crystal & space group & theory & result \\
\hline
Au8 Mn1 Zn5 & I$\bar{4}$, #82 & DFT-r2SCAN & nearest neighbours (Au–Zn) 2.60 Å; nearest neighbours (Mn–Au) 2.70 Å \\
Ag3BiO4 & P-43n & DFT-r2SCAN & nearest neighbours (Ag–O) 2.19 Å; nearest neighbours (Bi–O) 2.35 Å \\
Bi1 Br6 K1 Na2 & R3, #146 & r2SCAN+rVV10 & nearest neighbours (Bi–Br) 2.85 Å; nearest neighbours (Na–Br) 2.90 Å; nearest neighbours (K–Br) 3.17 Å \\
C8H14O10S2 & P21 & r2SCAN+rVV10 & nearest neighbours (H–O) 0.97 Å; nearest neighbours (C–H) 1.09 Å; nearest neighbours (C–O) 1.21 Å; nearest neighbours (O–S) 1.43 Å \\
K3Na2I3Br2 & I4/mmm & r2SCAN+rVV10 & nearest neighbours (Na–Br) 2.78 Å; nearest neighbours (K–Br) 3.18 Å; nearest neighbours (K–I) 3.40 Å \\
Al2 Au1 Y2 & P4/mbm, #127 & DFT-r2SCAN & nearest neighbours (Al–Al) 2.63 Å; nearest neighbours (Au–Al) 2.67 Å; nearest neighbours (Y–Al) 3.01 Å \\
Zr3Ir2PtAl3 & P-62m & DFT-r2SCAN & nearest neighbours (Pt–Al) 2.57 Å; nearest neighbours (Ir–Al) 2.68 Å; nearest neighbours (Zr–Ir) 2.80 Å \\
Ba1 Cu1 Ni1 Sb2 & I$\bar{4}$m2, #119 & DFT-r2SCAN & nearest neighbours (Cu–Sb) 2.59 Å; nearest neighbours (Ni–Sb) 2.59 Å; nearest neighbours (Ba–Sb) 3.59 Å \\